Calculated properties

[rVV10] Tl6SI4 [P4/mnc]: unit cell volume (22 atoms) = 831.4 Å³
[r²SCAN+rVV10] Sn2WS5Se [Cm, #8]: unit cell volume = 406.4 Å³, number of formula units Z = 2